r2SCAN+U shifted to the HSE06 gap predicts that Ca1 H2 Mn2 Na1 O12 P3 [No. 15] has a refractive index in the long-wavelength limit of 1.64, an electronic dielectric constant of 2.68, a n at 589 nm of 1.65, a long-wavelength birefringence of 0.033, a birefringence (λ = 589 nm) of 0.034 and an Abbe number (νd) of 69.
r2SCAN+U+rVV10 shifted to the HSE06 gap gives F3 H9 N3 V1 [No. 14] a refractive index in the long-wavelength limit of 1.52, an electronic dielectric constant of 2.30, a n at 589 nm of 1.53, a long-wavelength birefringence of 0.018, a birefringence (λ = 589 nm) of 0.018 and an Abbe number (νd) of 66.
r2SCAN shifted to the HSE06 gap predicts that Ca1 F4 H2 [No. 70] has a refractive index in the long-wavelength limit of 1.40, an electronic dielectric constant of 1.96, a n at 589 nm of 1.40, a long-wavelength birefringence of 0.057, a birefringence (λ = 589 nm) of 0.058 and an Abbe number (νd) of 120.
r2SCAN+rVV10 shifted to the HSE06 gap predicts that Br1 Cl1 Fr1 H1 [No. 6] has a refractive index in the long-wavelength limit of 1.61, an electronic dielectric constant of 2.60, a n at 589 nm of 1.63, a long-wavelength birefringence of 0.172, a birefringence (λ = 589 nm) of 0.187 and an Abbe number (νd) of 39.
r2SCAN shifted to the HSE06 gap predicts that Ag6 S1 Se2 [No. 136] has a refractive index in the long-wavelength limit of 3.08, an electronic dielectric constant of 9.49, a n at 589 nm of 3.56, a long-wavelength birefringence of 0.762, a birefringence (λ = 589 nm) of 0.263 and a threshold energy for direct absorption of 1 per micrometer of 1.31 eV.
r2SCAN+U+rVV10 shifted to the HSE06 gap gives Cl6 Np1 Tl1 V1 [No. 163] a refractive index in the long-wavelength limit of 1.78, an electronic dielectric constant of 3.16, a n at 589 nm of 1.81, a long-wavelength birefringence of 0.041, a birefringence (λ = 589 nm) of 0.048 and an Abbe number (νd) of 35.
r2SCAN+U shifted to the HSE06 gap predicts that Ca1 Mn1 Ni1 O9 P2 [No. 62] has a refractive index in the long-wavelength limit of 1.88, an electronic dielectric constant of 3.53, a n at 589 nm of 1.95, a long-wavelength birefringence of 0.029, a birefringence (λ = 589 nm) of 0.017 and a threshold energy for direct absorption of 1 per micrometer of 2.91 eV.
r2SCAN+U shifted to the HSE06 gap gives Ba1 Na2 O7 U2 [No. 139] a refractive index in the long-wavelength limit of 1.94, an electronic dielectric constant of 3.75, a n at 589 nm of 1.98, a long-wavelength birefringence of 0.042, a birefringence (λ = 589 nm) of 0.040 and an Abbe number (νd) of 31.
r2SCAN+U shifted to the HSE06 gap predicts that ErCrO4 [I41/a] has a refractive index in the long-wavelength limit of 2.22, an electronic dielectric constant of 4.94, a n at 589 nm of 2.33, a long-wavelength birefringence of 0.113, a birefringence (λ = 589 nm) of 0.134 and a threshold energy for direct absorption of 1 per micrometer of 2.63 eV.
r2SCAN+rVV10 shifted to the HSE06 gap predicts that Cd1 S1 [No. 160] has a refractive index in the long-wavelength limit of 2.29, an electronic dielectric constant of 5.25, a n at 589 nm of 2.51, a long-wavelength birefringence of 0.002, a birefringence (λ = 589 nm) of 0.002 and a threshold energy for direct absorption of 1 per micrometer of 2.19 eV. Experimentally, Cd1 S1 (P63mc) has a refractive index of 2.6 (at 500 nm, 298 K), an electronic permittivity of 5.26 and a size of the birefringence of 0.023 (cadmium yellow pigment).
r2SCAN shifted to the HSE06 gap predicts that Ba2CeO4 [I4/mmm] has a refractive index in the long-wavelength limit of 1.96, an electronic dielectric constant of 3.85, a n at 589 nm of 2.00, a long-wavelength birefringence of 0.069, a birefringence (λ = 589 nm) of 0.074 and an Abbe number (νd) of 31.
r2SCAN shifted to the HSE06 gap gives Cu1 F6 Na1 Sr1 [No. 149] a refractive index in the long-wavelength limit of 1.50, an electronic dielectric constant of 2.25, a n at 589 nm of 1.52, a long-wavelength birefringence of 0.003, a birefringence (λ = 589 nm) of 0.003 and an Abbe number (νd) of 28.